Task: estimate the r2SCAN result for Co3Pt5 (Cmmm).
Answer: Bader volume averaged over Co sites 10.0 Å3 and Bader volume averaged over Pt sites 16.4 Å3

Task: estimate the r²SCAN+U, by a search for non-collinear orders result for rhombohedral ThMo2Tc3O14 (R-3m).
Answer: net magnetisation with non-collinear spins allowed 0.00 μB per formula unit

Task: estimate the r²SCAN+rVV10 result for rock-salt strontium polonide.
Answer: conduction-band density-of-states effective mass 0.90 mₑ, electron effective density of states (Nc) at 300 K 2.1e+19 cm^-3, energy separation to the next conduction band 1.99 eV, hole mass 0.59 mₑ, density of states effective mass of holes 1.1 mₑ and N_V (300 K) 3.1e+19 cm^-3

Q: What does r²SCAN+rVV10 give for monoclinic Sr3AsN (C2/m)?
A: The convex hull distance ΔE_hull is 55 meV/atom, the cohesive energy (E_coh) is 3.82 eV per atom and the mass density is 4.47 g/cc.

Task: estimate the r2SCAN result for cubic BaVO3.
Answer: Θ_CW 646 K

Task: estimate the r2SCAN result for hexagonal Y10In3Bi3 (P-62m).
Answer: Y 4d partial density of states at the Fermi level per eV per Y atom 0.56, In 5s partial density of states at the Fermi level per eV per In atom 0.005, In 5p partial density of states at the Fermi level per eV per In atom 0.15, Bi 6s partial density of states at the Fermi level per eV per Bi atom 0.006 and Bi 6p partial density of states at the Fermi level per eV per Bi atom 0.050

Q: What does r2SCAN give for the (011) surface of BeB2C2 (Pmmn) (ending in 2 C over Be, from the bulk band edges)?
A: The surface ionisation energy is 5.26 eV.

Q: What does r²SCAN+rVV10 with HSE06 band edges give for the V_Hg defect in monoclinic MgHgSe2 (Cm) (Wyckoff site 2a, x = 0.75, y = 0, z = 0.24)?
A: The zero-phonon line energy E_ZPL for capture of an electron by the defect with charge -1 is 0.56 eV, the lattice reorganization energy λ (e⁻ capture, initial q = -1) is 0.47 eV, the average vibrational quantum for electron capture by a centre of charge -1 is 27 meV, the lower bound on the Huang–Rhys factor S for electron capture in charge state -1 is 17.5 and the classical barrier for nonradiative electron capture in the -1 charge state is 0.00 eV.

Q: What does LDA give for triclinic Sc8CoIr (P-1)?
A: The density of electronic states g(E) within roughly 0.4 eV on either side of the Fermi level is 1.210 states/eV per atom.

Q: What does r²SCAN+rVV10 give for triclinic Sc(OH)Br2·5H2O (P-1)?
A: The electron effective mass at 19° from [01−1] is 1.9 mₑ, the electron effective mass at 23° from [111] is 2.7 mₑ and the electron effective mass at 19° from [1−10] is 3.0 mₑ.

Q: What does r2SCAN give for monoclinic Ag5Al2F12 (C2/m)?
A: The elastic constant C11 is 108 GPa, the elastic constant C12 is 57.9 GPa, the elastic constant C13 is 55.1 GPa, the elastic constant C22 is 133 GPa, the elastic constant C23 is 39.2 GPa and the elastic constant C33 is 58.7 GPa.

Task: estimate the AM05 result for orthorhombic Nb2P (Pnma).
Answer: density of electronic states g(E) within roughly 0.4 eV on either side of the Fermi level 0.603 states/eV per atom

Q: What does r2SCAN give for orthorhombic Ba4MgAu3 (Pmm2)?
A: The B_0 is 25 GPa.

Q: What does PBEsol give for rhombohedral TiTaAgC (R3m) (remark: doubtful)?
A: The phonon-limited basal-plane resistivity at 300 K is 53.76 μΩ·cm, the c-axis resistivity due to electron-phonon scattering at 300 K is 91.67 μΩ·cm, the e-ph coupling constant is 0.196 and the conduction-electron mean free path at 300 K is 8.931 nm.

Task: estimate the r²SCAN with spin–orbit coupling result for holes in LaTe2 (P4/nmm) (remark: The undoped crystal's own electrons and holes change the coefficient by 10 μV/K or more up to 10²⁰ per cm³ at 300 K, up to 10²¹ at 600 K and up to 10²¹ at 900 K, and the second set's often at heavier doping and lower temperature too. Those values hang on the overlap, and on giving electrons and holes the same relaxation time. r2SCAN can close a real gap).
Answer: S at carrier concentration 1e+18 cm⁻³ and T = 600 K 2 μV K⁻¹, S at carrier concentration 1e+19 cm⁻³ and T = 600 K 2 μV K⁻¹, S at carrier concentration 1e+20 cm⁻³ and T = 600 K 2 μV K⁻¹ and S at carrier concentration 1e+21 cm⁻³ and T = 600 K 0 μV K⁻¹

Q: What does r²SCAN+rVV10 give for hexagonal WMo3S8 (P-6m2) (temp. 600 K)?
A: The lattice component of thermal conductivity (κ_l) is 42 W m⁻¹ K⁻¹, the k_L (no isotope scattering) is 47 W m⁻¹ K⁻¹, the lattice thermal conductivity at a crystallite size of 100 nm is 20 W m⁻¹ K⁻¹, the phonon thermal diffusivity is 19 mm²/s, the isochoric heat capacity Cv is 2.19 MJ/(m³ K) and the anharmonic phonon linewidth as a percentage of phonon frequency (weighted by heat capacity) is 0.40.

Task: estimate the HSE06 result for LaInS2 (P63/mmc).
Answer: formation energy -1.57 eV per atom

Task: estimate the HSE06 result for triclinic Sm3Bi5O12 (P1) (remark: 4f levels left out).
Answer: theoretical direct band gap 3.61 eV and theoretical SOC-corrected band gap 3.39 eV

Q: What does r2SCAN give for Li2SrSiS4 (I-42m)?
A: The convex hull distance ΔE_hull is 0.0 meV/atom, the cohesive energy (E_coh) is 4.26 eV per atom and the mass density is 2.61 g/cc.
In experiments on it, the density is 2.661 g/cm³ (tetragonal, X-ray density).

Task: estimate the r²SCAN+rVV10 result for K2NaInI4 (P2/m).
Answer: formation energy -1.31 eV per atom

Q: What does r2SCAN give for trigonal NaLiInGe (P-3m1)?
A: The atomic volume is 21.7 Å³/atom.

Task: estimate the r²SCAN+rVV10 result for tetragonal Ga2SnBi2 (P4/mbm).
Answer: principal EFG component V_zz at the Ga site -4.91 ×10²¹ V/m², (V_xx − V_yy)/V_zz at the Ga site 0.58, magnitude of the Ga quadrupole coupling constant 20.3 MHz, position of the highest-frequency peak in the gallium NQR spectrum 10.7 MHz, principal EFG component V_zz at the Sn site -7.27 ×10²¹ V/m² and (V_xx − V_yy)/V_zz at the Sn site 0.00

Task: estimate the HSE06 result for monoclinic Na2CuV2O4F6·2H2O (P2_1/c).
Answer: optical permittivity ε_opt 2.70, refraction index 1.64, birefringence Δn 0.178, sub-bandgap reflectance 0.059 and electronic polarizability α_e 18.8 Å³ per formula unit

Task: estimate the r2SCAN result for RhTe2 on Ge(001).
Answer: specific interfacial energy 0.78 J/m^2